Calculated properties

When zinc-blende GaSb in F-43m is calculated with r²SCAN+rVV10, the unit cell volume is 227.4 Å³ and the number of atoms in the cell is 8.
We ran HSE06 on In5YMg2O2 in I4/mmm, #139 and found that its unit cell volume (Z = 2) is 462.1 Å³.
We ran r2SCAN on CsK4Br5 in I4/mmm and found that its unit cell volume is 785.0 Å³ and its number of formula units Z is 2.
We ran PBEsol on CO2 in C2/c, #15 and found that its unit cell volume (24 atoms) is 184.2 Å³.
We ran r²SCAN+rVV10 on AlRbGe2O6 in Cmcm, #63 and found that its unit cell volume (Z = 4) is 564.0 Å³ and its volume per atom is 14.10 Å³.
We ran PET-OMat-S (machine-learned potential) on Ba6AlSbAs in P-6 and found that its unit cell volume (9 atoms) is 379.4 Å³.
When InScO3 in R3c, #161 is calculated with PBEsol, the unit cell volume (hexagonal axes, 30 atoms) is 363.2 Å³ and the volume per atom is 12.11 Å³.
We ran r2SCAN on GaCoMn2 in F-43m, #216 and found that its unit cell volume is 204.7 Å³ and its number of formula units Z is 4.